trigonal AcGaNpO6 in P312
functional: DFT-r2SCAN
ΔE_f: -3.0 eV atom⁻¹

monoclinic K2Cu2UTe4 in C2/m
functional: r²SCAN+rVV10
density of states at the Fermi energy: 0.27 per eV per atom

tetragonal Zn3BeTe4 in I-42m, interstitial Te (Te_i), in the growth that favours it most
functional: r²SCAN+rVV10 with HSE06 band edges
remark: further charges may be stable
E_form (E_F at midgap): 2.85 eV

NiAsSe in P213, (110) surface, ending in half a plane of Se over Ni2AsSe
functional: DFT-r2SCAN
surface relaxation Δz of the outer Se atoms (relative to the slab center, outward positive): 0.04 angstrom

tetragonal SrCa2SbI3 in P4/mmm, substitutional Te impurity at the I site (Te_I)
functional: a hydrogen-like model (on r²SCAN's band mass)
remark: a hydrogen-like estimate
E_A − E_V: 0.04 eV
depth of the deepest CTL from the closest band edge: 0.04 eV

tetragonal SrCaTc2O8 in I-4
functional: DFT-r2SCAN
net spin moment: 0.0 Bohr magnetons per atom

monoclinic Li2Ba2ZrS5(010) surface in C2/m, 8.0 Å film
functional: DFT-HSE06
surface energy per unit area: 0.5 J m-2

Ga2TeS in Pnnm
functional: DFT-HSE06
calculated electronic band gap: 1.4 eV

Cs2MnO4 in Pnma
functional: r²SCAN+U
m_e* (DOS): 4.0 m0
CB effective density of states at 300 K: 2e+20 cm⁻³
E(next same-spin CB) − E(lowest CB): 0.00 eV
separation between the spin-up and spin-down conduction band minima: 0.89 eV
hole effective mass: 9.0 m0
effective hole mass for density of states calculations: 7.6 m0

Mg(BF4)2 in C2/c
functional: r²SCAN+rVV10
electron effective mass at 2° from the c axis: 0.62 m0
b-axis electron effective mass: 0.68 m0
CB effective mass m_e* at 2° from the a* direction: 0.70 m0

orthorhombic Sc3WO7(110) surface in C222_1, a half-occupied layer of O termination above 2 O, O, Sc2W2, O, 2 O, 2 O and 2 O, from the bulk band edges
functional: r²SCAN+U
E_vac − E_CBM: 4.2 eV

tetragonal Au5InGe in P4/mmm
functional: DFT-PBEsol
lowest ω_opt(Γ) (< 0 if imaginary): 28.62 cm-1